Formula  Space group  Theory  Remark  Result
EuIF  R3̄m, #166  r²SCAN+rVV10  -  unit-cell volume (hexagonal axes) 509.0 Å³; number of atoms in the cell 18
AlMnSi  Pnma, #62  r²SCAN  -  volume of the unit cell (Z = 4) 142.1 Å³
AlAu₈  I4/mmm, #139  PET-OMAD-S (machine-learned potential)  -  unit cell volume 300.8 Å³; number of formula units Z 2
Ga₄SrGe₃  P4/mmm, #123  PBEsol  -  volume of the conventional unit cell 168.8 Å³; number of atoms in the cell 8
FeMn  Pmmn, #59  r²SCAN  -  volume of the conventional unit cell (Z = 2) 50.28 Å³
In₃BP₃As  Amm2, #38  PBEsol  -  volume of the conventional unit cell 354.3 Å³; number of atoms in the cell 16
ZrSi₂  Fddd, #70  PET-OMat-S (machine-learned potential)  -  unit cell volume (24 atoms) 401.9 Å³
InCuSe₂  R3̄m, #166  mBEEF  -  unit-cell volume (hexagonal axes) 243.9 Å³; number of atoms in the cell 12; volume per atom 20.33 Å³
Al₃InN₄  P3m1, #156  PET-MAD-S 1.6+D3(BJ) (machine-learned potential)  -  conventional cell volume (8 atoms) 92.30 Å³
Sc₂CdTl₂Te₅  P3m1, #156  HSE06  -  cell volume V 326.3 Å³; number of formula units Z 1
Cr₉Cu₃Se₁₆  R3m, #160  r²SCAN  -  unit-cell volume (hexagonal axes) 1702 Å³; number of atoms in the cell 84
BiNiLa₂  Pnma, #62  r²SCAN+rVV10  -  conventional cell volume 459.8 Å³; number of formula units Z 4; volume per atom 28.74 Å³
A15 RhV₃  -  r²SCAN  -  unit-cell volume 107.0 Å³; number of atoms in the cell 8
Sn₂La₂Te  R3̄m, #166  r²SCAN  -  volume of the conventional unit cell (hexagonal axes, Z = 3) 487.2 Å³
CrGeF₄  C2/c, #15  PET-OMat-S (machine-learned potential)  not the ground state  unit-cell volume 350.2 Å³; number of atoms in the cell 24
Ba₃SbBO₃  P6₃/mmc, #194  r²SCAN  -  unit cell volume 397.0 Å³; number of atoms in the cell 16
Hf2Pt3Al  R-3m  AM05  -  unit-cell volume (hexagonal axes, 18 atoms) 295.8 Å³
cubic antiperovskite Ca₃NBi  -  MACE-MPA-0 (machine-learned potential)  -  conventional cell volume 119.2 Å³; number of formula units Z 1
Ta3V2C5  C2/m  r²SCAN  -  unit-cell volume (20 atoms) 207.9 Å³
SnPb₂SiP₄  I4̄, #82  rVV10+U  -  unit cell volume 413.7 Å³; number of formula units Z 2
Cr₃Ho₂C₆  Cmmm, #65  PBE  -  cell volume V 230.6 Å³; number of atoms in the cell 22
Sn  P6₃/mmc, #194  PBE  -  conventional cell volume (8 atoms) 298.4 Å³
PdY₂Te  R3̄m, #166  r²SCAN+SOC  -  unit cell volume (hexagonal axes) 325.5 Å³; number of atoms in the cell 12
MoNbTi₂C₃  Cm, #8  PBEsol  -  cell volume V (14 atoms) 159.9 Å³